Compound; Space group; Method; Result
CaMg4Au2; P42/mnm; PET-MAD-S 1.6 (machine-learned potential); "volume of the conventional unit cell (14 atoms) 306.8 Å³; volume per atom 21.91 Å³"
TiW6; Fmmm, No. 69; r²SCAN; "volume of the conventional unit cell 447.7 Å³; number of atoms in the cell 28"
BaYF5; Immm, No. 71; HSE; "volume of the conventional unit cell 304.3 Å³; number of formula units Z 2"
C3Cl3N3; C2/c; HSE06+D3(BJ); "volume of the conventional unit cell 627.5 Å³; number of atoms in the cell 36; volume per atom 17.43 Å³"
Ba4Al4P4ON; Cmmm, No. 65; r2SCAN-L; volume of the conventional unit cell (28 atoms) 677.2 Å³
tungsten trioxide; P-42_1m, No. 113; PET-OMAD-S (machine-learned potential); "volume of the conventional unit cell 222.9 Å³; number of formula units Z 4; volume per atom 13.93 Å³"
Pt5Bi8I3; C2/m; r2SCAN+rVV10; "volume of the conventional unit cell 912.3 Å³; number of atoms in the cell 32; volume per atom 28.51 Å³"
Sr2Pd2Ga3; C2/m, No. 12; r²SCAN; "volume of the conventional unit cell 332.8 Å³; number of atoms in the cell 14; volume per atom 23.77 Å³"
Ac3Ge2S3; I4/mmm; r2SCAN+rVV10; "volume of the conventional unit cell (16 atoms) 444.8 Å³; volume per atom 27.80 Å³"
C14H10Al2Cl4O4; P-1; r2SCAN+D4; volume of the conventional unit cell (Z = 1) 447.1 Å³
γ-gallium selenide; R3m, No. 160; r²SCAN; volume of the conventional unit cell (hexagonal axes, Z = 6) 308.4 Å³
B2AsP; Pmc2_1, No. 26; r²SCAN; "volume of the conventional unit cell (Z = 2) 101.0 Å³; volume per atom 12.63 Å³"
PbCd4Te5; Imm2, No. 44; HSE; volume of the conventional unit cell (20 atoms) 752.3 Å³
Ag2CrTa6O18; C2/m, No. 12; PBE+U; volume of the conventional unit cell (Z = 2) 828.4 Å³
gold; Im-3m, No. 229; rVV10; "volume of the conventional unit cell 37.04 Å³; number of atoms in the cell 2; volume per atom 18.52 Å³"
NiSn2; Fmmm, No. 69; GGA-PBEsol; volume of the conventional unit cell (24 atoms) 443.3 Å³